DFT results

orthorhombic Cu4CoCaO6 (Pmm2, No. 25); PET-OMat-S (machine-learned potential); shear modulus (Hill average): 31.15 GPa; Young's modulus (Hill average): 83.21 GPa; Poisson's ratio (Hill average): 0.336; longitudinal speed of sound in a polycrystal: 4.824 km/s; transverse speed of sound in a polycrystal: 2.398 km/s; elastic Debye temperature: 355.2 K
K4Ta3NbO12 (Im-3m); MACE-MPA-0 (machine-learned potential); shear modulus (Hill average): 109.9 GPa; Young's modulus (Hill average): 271.5 GPa; elastic constant C11: 366.0 GPa; elastic constant C12: 73.47 GPa; elastic constant C44: 90.62 GPa; Poisson's ratio (Hill average): 0.235
Sc5SbBi4 (Immm); PET-OMat-S (machine-learned potential); shear modulus (Hill average): 27.01 GPa; Young's modulus (Hill average): 70.11 GPa; Poisson's ratio (Hill average): 0.298; longitudinal speed of sound in a polycrystal: 3.600 km/s; transverse speed of sound in a polycrystal: 1.932 km/s; elastic Debye temperature: 213.8 K
rhombohedral AlScCu2O4 (R-3m, No. 166), 1 + 1 superlattice; MACE-MPA-0+D3(BJ) (machine-learned potential); shear modulus (Hill average): 54.10 GPa; Young's modulus (Hill average): 144.7 GPa; elastic constant C11: 214.2 GPa; elastic constant C12: 79.61 GPa; elastic constant C13: 98.93 GPa; elastic constant C33: 423.7 GPa
hexagonal Ga2Cu2ZrY (P-6m2, No. 187); PET-MAD-S 1.6 (machine-learned potential); shear modulus (Hill average): 58.47 GPa; Young's modulus (Hill average): 145.3 GPa; elastic constant C11: 185.1 GPa; elastic constant C12: 66.28 GPa; elastic constant C13: 55.00 GPa; elastic constant C33: 135.7 GPa
orthorhombic W2TaCN2 (Amm2, No. 38); PET-OMAD-S (machine-learned potential); shear modulus (Hill average): 188.9 GPa; Young's modulus (Hill average): 480.3 GPa; Poisson's ratio (Hill average): 0.271; longitudinal speed of sound in a polycrystal: 6.194 km/s; transverse speed of sound in a polycrystal: 3.471 km/s; elastic Debye temperature: 527.1 K
monoclinic Ge3SiO8 (P2/m, No. 10); r2SCAN meta-GGA; shear modulus (Hill average): 164.6 GPa; Young's modulus (Hill average): 409.4 GPa; Poisson's ratio (Hill average): 0.244; longitudinal speed of sound in a polycrystal: 9.165 km/s; transverse speed of sound in a polycrystal: 5.335 km/s
orthorhombic AlInSbBi (Pmm2, No. 25); PET-OMAD-S+D3(BJ) (machine-learned potential); shear modulus (Hill average): 20.39 GPa; Young's modulus (Hill average): 53.40 GPa; Poisson's ratio (Hill average): 0.309; longitudinal speed of sound in a polycrystal: 3.473 km/s; transverse speed of sound in a polycrystal: 1.824 km/s; elastic Debye temperature: 191.3 K
LaScPd2InGa (P2/m), 1 + 1 superlattice; PET-OMAD-S (machine-learned potential); shear modulus (Hill average): 19.74 GPa; Young's modulus (Hill average): 54.92 GPa; Poisson's ratio (Hill average): 0.391; longitudinal speed of sound in a polycrystal: 3.763 km/s; transverse speed of sound in a polycrystal: 1.590 km/s; elastic Debye temperature: 195.2 K
orthorhombic La2MgBaO5 (Immm, No. 71); MACE-MPA-0 (machine-learned potential); shear modulus (Hill average): 51.37 GPa; Young's modulus (Hill average): 133.5 GPa; Poisson's ratio (Hill average): 0.299; longitudinal speed of sound in a polycrystal: 5.441 km/s; transverse speed of sound in a polycrystal: 2.913 km/s; elastic Debye temperature: 385.8 K
cubic IrMnTiGe (F-43m, No. 216); vdW-DF3-opt1; shear modulus (Hill average): 102.1 GPa; Young's modulus (Hill average): 268.0 GPa; elastic constant C11: 381.7 GPa; elastic constant C12: 166.0 GPa; elastic constant C44: 98.46 GPa; Poisson's ratio (Hill average): 0.312
trigonal Al2Mo3Nb3C4 (P3m1, No. 156); PET-MAD-S 1.6 (machine-learned potential); shear modulus (Hill average): 118.1 GPa; Young's modulus (Hill average): 294.0 GPa; elastic constant C11: 323.9 GPa; elastic constant C12: 106.8 GPa; elastic constant C13: 133.7 GPa; elastic constant C33: 333.8 GPa